Computed values

1. Pb8SeS3Te4 [R-3m]: DFT-PBEsol unit cell volume (hexagonal axes) 1424 Å³, number of formula units Z 3
2. BiCr2SrO6 [R3, no. 146]: PBE+U cell volume (hexagonal axes, Z = 3) 369.0 Å³
3. InTb3S [Pnma, no. 62]: r²SCAN+rVV10 unit cell volume (20 atoms) 519.6 Å³
4. 1T-VBr2: rVV10 (remark: not the ground state) volume of the conventional unit cell 77.29 Å³, number of formula units Z 1
5. NbSSe [P-3m1, no. 164]: optB88-vdW cell volume V (6 atoms) 129.7 Å³
6. Cu3Pt2 [R-3m, no. 166]: DFT (r2SCAN) unit cell volume (hexagonal axes, Z = 3) 198.9 Å³
7. zinc-blende CdTe [F-43m]: DFT (r2SCAN) volume of the unit cell (8 atoms) 282.1 Å³
8. CrInCoS3 [P2_1/m, no. 11]: DFT (r2SCAN) conventional cell volume 237.4 Å³, number of atoms in the cell 12